First-principles data

Calculations on Ru4OsIr3 (Cmmm, #65) with DFT-PBE yield a density of 17.23 g/cm³, an energy above competing phases of 40 meV/atom, a cohesive energy of 7.18 eV/atom and a states at Fermi level of 0.89 per eV per atom.
Calculations on Na4BaSb2 (R-3m) with r²SCAN+rVV10 yield a density of 3.61 g/cm³, an energy above competing phases of 13 meV/atom and a cohesive energy of 2.53 eV/atom.
With DFT-r2SCAN, we obtain for Ag2ScO2 (P-3m1, #164) a density of 6.63 g/cm³, an energy above competing phases of 72 meV/atom, a cohesive energy of 5.02 eV/atom and a states at Fermi level of 0.10 per eV per atom.
With DFT-r2SCAN, we obtain for Sr2Be(CN)2 (I4/mmm, #139) a density of 3.42 g/cm³, a cohesive energy of 5.05 eV/atom and a states at Fermi level of 0.279 per eV per atom.
With r²SCAN+D4, we obtain for GeNCl (Pca21) a density of 3.43 g/cm³ and an energy above competing phases of -6 meV/atom.
With DFT-PBE, we obtain for Zr3Os4Si2 (P-62m, #189) a density of 12.07 g/cm³, an energy above competing phases of 75 meV/atom, a cohesive energy of 7.44 eV/atom and a states at Fermi level of 0.71 per eV per atom.
Calculations on diamond-cubic Ge (Fd-3m, #227) with DFT-PBEsol yield a density of 5.286 g/cm³, a mean distance to the nearest neighbour of 2.456 Å, a lattice constant a of 5.673 Å and a shortest distance from Ge to another atom of 2.456 Å. Experiment gives Ge (Fd-3m) a density of 5.36 g/cm³ (diamond, 293 K) and a = 5.658 Å (diamond, 298 K).
Calculations on K2OsBr6 (P2_1/c, #14) with r²SCAN+rVV10 yield a density of 4.65 g/cm³, an energy above competing phases of -38 meV/atom and a cohesive energy of 3.20 eV/atom.
With DFT-r2SCAN, we obtain for SnWO4 (Ama2, #40) a density of 7.37 g/cm³ and a cohesive energy of 5.73 eV/atom.
Calculations on Rb3Zn6Ge2Sb4 (I4/mmm, #139) with r²SCAN+rVV10 yield a density of 5.35 g/cm³, an energy above competing phases of 121 meV/atom, a cohesive energy of 2.31 eV/atom and a states at Fermi level of 0.28 per eV per atom.
Calculations on SrAcMnFeO6 (F-43m, #216) with DFT-r2SCAN yield a density of 7.33 g/cm³, an energy above competing phases of -29 meV/atom and a cohesive energy of 5.76 eV/atom.
Calculations on CaGe2S5 (Fd-3m, #227) with r²SCAN+rVV10 yield a density of 3.04 g/cm³, an energy above competing phases of 71 meV/atom and a cohesive energy of 4.07 eV/atom.
With r²SCAN+rVV10, we obtain for K2OsBr4F2 (I4/mmm, #139) a density of 4.48 g/cm³, an energy above competing phases of 9 meV/atom and a cohesive energy of 3.55 eV/atom.
With r²SCAN+rVV10, we obtain for NbOI2 (C2, #5) a density of 5.55 g/cm³, an energy above competing phases of -34 meV/atom and a cohesive energy of 4.60 eV/atom.
Calculations on Mg3Cr2Tc3O12 (R3, #146) with r²SCAN+U yield a density of 5.30 g/cm³ and an energy above competing phases of 38 meV/atom.
With DFT-PBE, we obtain for PdGa (Pm-3m, #221) a density of 9.68 g/cm³, a cohesive energy of 3.73 eV/atom and a states at Fermi level of 0.32 per eV per atom.
Calculations on La2Ac2Ti3O12 (R-3, #148) with DFT-r2SCAN yield a density of 7.38 g/cm³, an energy above competing phases of 15 meV/atom and a cohesive energy of 6.96 eV/atom.
Calculations on half-Heusler TaIrSn with DFT-r2SCAN yield a density of 13.75 g/cm³, an energy above competing phases of -182 meV/atom and a cohesive energy of 6.73 eV/atom.
Calculations on Mo(OH)3 (P-1) with r²SCAN+rVV10 yield a density of 4.24 g/cm³, an energy above competing phases of 69 meV/atom and a cohesive energy of 4.39 eV/atom.
Calculations on CsHgI (P6_3/mmc, #194) with DFT-PBE yield a density of 5.03 g/cm³, an energy above competing phases of 45 meV/atom and a cohesive energy of 1.74 eV/atom.
Calculations on OsV2O6 (P4_2/mnm, #136) with r²SCAN+U yield a density of 6.93 g/cm³ and a states at Fermi level of 0.128 per eV per atom.
Calculations on Fe2CoIr (P4/mmm, #123) with r²SCAN+rVV10 yield a density of 12.18 g/cm³, an energy above competing phases of 25 meV/atom, a cohesive energy of 5.79 eV/atom and a states at Fermi level of 0.36 per eV per atom.
With r²SCAN+rVV10, we obtain for NiInSbO6 (P312, #149) a density of 6.57 g/cm³, an energy above competing phases of 37 meV/atom and a cohesive energy of 4.52 eV/atom.
Calculations on alpha-HgS (P3121) with DFT-r2SCAN yield a density of 7.62 g/cm³ and a cohesive energy of 1.95 eV/atom. Experiment gives it a density of 8 g/cm³ (cinnabar, mineral, rounded specific gravity). Experiment gives HgS (F-43m) a cohesive energy of 95 kcal/mol, or 2.06 eV per atom (four-coordinate structure).